[HSE06] ZrV(PO4)2 (C2/m): sizes of the largest moments within atomic spheres (V) = 2.23 μB
[HSE06] FeMoO4 (P2_1/c): sizes of the largest moments within atomic spheres (Fe) = 3.42 μB
[HSE06] K2Tl2MnCl6 (C2/m): sizes of the largest moments within atomic spheres (Mn) = 4.52 μB
[HSE06] TlCaVCl6 (P312): sizes of the largest moments within atomic spheres (V) = 1.76 μB